When rhombohedral Na4Y3UTe8 [R-3m, no. 166] is calculated with r²SCAN+rVV10 shifted to the HSE06 gap, the refractive index at long wavelengths is 2.57, the electronic permittivity is 6.59, the refractive index at 589 nm is 2.57, the birefringence at long wavelengths is 0.213, the birefringence at 589 nm is 0.113 and the onset of direct absorption at 1 per μm is 1.33 eV.

We ran r²SCAN+rVV10 shifted to the HSE06 gap on orthorhombic In3SnBr5 [P212121, no. 19] and found that its refractive index at long wavelengths is 2.53, its electronic permittivity is 6.38, its refractive index at 589 nm is 2.80, its birefringence at long wavelengths is 0.076, its birefringence at 589 nm is 0.125 and its onset of direct absorption at 1 per μm is 2.78 eV.